Calculated properties

hexagonal iron germanide (space group P6/mmm, No. 191) / r2SCAN / density of states at the Fermi energy 0.64 per eV per atom
tetrabasic lead sulfate (Pb5O4(SO4)), V_O, crystallographic site 4e, x/a = 0.14, y/b = 0.67, z/c = 0.21 / DD-RSH-CAM (remark: further charges may be stable) / ε(0/2+) − Ev 2.78 eV / Ec − ε(0/2+) 1.48 eV
antifluorite rubidium oxide / r²SCAN+rVV10 and r²SCAN / frequency of the most intense IR-active phonon 190 cm^-1 / integrated molar absorption coefficient of the strongest IR band 902 km/mol / combined IR intensity of all vibrational modes 902 km/mol / maximum polar LO phonon wavenumber 314 cm^-1
Li2O2 (space group P-62m), Li vacancy, site 3g at 0.64 0 0.5 / r²SCAN with HSE06 band edges (remark: further charges may be stable) / ε(-/0) − Ev 1.86 eV / Ec − ε(-/0) 2.37 eV